## Gd2AgZn (P4/mmm)
PBEsol results
volume of the unit cell: 91.01 Å³
number of atoms in the cell: 4

## VNbN2 (P-6m2)
LDA results
volume of the unit cell: 37.50 Å³
number of formula units Z: 1

## InAl3P3As (P3m1)
r2SCANh results
volume of the unit cell (8 atoms): 177.5 Å³

## L10-ordered FeAu
PBEsol results
volume of the unit cell: 28.87 Å³
number of atoms in the cell: 2
volume per atom: 14.44 Å³

## Ir5Al4Si2 (P-3m1)
r2SCAN results
volume of the unit cell (Z = 1): 153.4 Å³

## In2BiSbS4 (C2/m)
PET-OMat-S (machine-learned potential) results
volume of the unit cell: 418.9 Å³
number of atoms in the cell: 16

## Pd3Ga (Pm-3m)
LDA results
volume of the unit cell: 56.08 Å³
number of formula units Z: 1

## Ti2Sn3S7Se3 (P3m1)
HSE06+D3(BJ) results
volume of the unit cell: 316.7 Å³
number of formula units Z: 1

## Sc4CGa2 (I4/mmm)
vdW-DF-cx results
volume of the unit cell: 266.7 Å³
number of atoms in the cell: 14

## CuSi23O48 (C2)
r2SCAN0 results
volume of the unit cell: 1809 Å³
number of formula units Z: 2
volume per atom: 12.56 Å³

## HfMn2AsP (I4mm)
r2SCAN results
volume of the unit cell: 137.6 Å³
number of formula units Z: 2

## CsRb(SH)(SeH) (P21)
r2SCAN+rVV10 results
volume of the unit cell (Z = 2): 344.8 Å³

## Sc5Bi4Se (Immm)
PBEsol results
volume of the unit cell (Z = 2): 498.1 Å³

## ScTiRu6B (I-4m2)
r2SCAN results
volume of the unit cell (Z = 2): 248.8 Å³
volume per atom: 13.82 Å³

## In2IBr (P-1)
optPBE-vdW results
remark: doubtful: this method may have relaxed the cell to another structure than the given one
volume of the unit cell: 343.5 Å³
number of formula units Z: 2

## CaYC4 (Cmmm)
HSEsol results
volume of the unit cell: 169.6 Å³
number of atoms in the cell: 12

## KLiTl2O2 (Cm)
r2SCAN results
volume of the unit cell: 258.0 Å³
number of formula units Z: 2

## Hf6CrSn2 (P-62m)
LDA results
volume of the unit cell: 177.9 Å³
number of formula units Z: 1

## Fe5Co3 (Im-3m)
r2SCAN results
volume of the unit cell: 182.6 Å³
number of atoms in the cell: 16

## Ag16PbMg7Ge8Se32 (P1)
HSEsol results
volume of the unit cell: 1623 Å³
number of atoms in the cell: 64

## Nb2VRu5B2 (P4/mbm)
PBE results
volume of the unit cell: 259.0 Å³
number of atoms in the cell: 20
volume per atom: 12.95 Å³

## BaCo2Si2 (I4/mmm)
PBEsol results
volume of the unit cell: 179.5 Å³
number of atoms in the cell: 10

## Nb4Co4Si3Ge (P-43m)
revTPSS results
volume of the unit cell: 174.8 Å³
number of formula units Z: 1

## low cristobalite (silicon dioxide)
PET-OMat-S+D3(BJ) (machine-learned potential) results
volume of the unit cell: 167.1 Å³
number of formula units Z: 4
volume per atom: 13.92 Å³

## CdHg4STe4 (Imm2)
r2SCAN results
volume of the unit cell: 668.2 Å³
number of formula units Z: 2
volume per atom: 33.41 Å³

## WC-type niobium mononitride
RPBE results
volume of the unit cell (Z = 1): 22.10 Å³

## CsKLi2Se2 (P4mm)
LDA results
volume of the unit cell: 151.7 Å³
number of atoms in the cell: 6

## NaAsSe2 (Pbca)
vdW-DF-cx results
volume of the unit cell (64 atoms): 1655 Å³

## Ni2MnSbO6 (P1)
r2SCAN+U results
volume of the unit cell (10 atoms): 105.1 Å³

## FePdPt3 (P-1)
EAM (force field) results
volume of the unit cell (10 atoms): 140.2 Å³
volume per atom: 14.02 Å³

## BiScSe3 (P2_1/m)
r2SCAN+rVV10 results
volume of the unit cell (Z = 2): 273.9 Å³

## ZnIn2SnN4 (I-4)
AM05 results
volume of the unit cell: 231.8 Å³
number of formula units Z: 2